Mg2MnGa2V3O2(PO4)4(OH)F [Pm] by r²SCAN+U → ρ 3.50 g/cm3, energy above the lowest-energy combination of other phases 105 meV atom⁻¹
monoclinic WNbO5 [C2/c] by r²SCAN+U → ρ 6.91 g/cm3, energy above the lowest-energy combination of other phases 32 meV atom⁻¹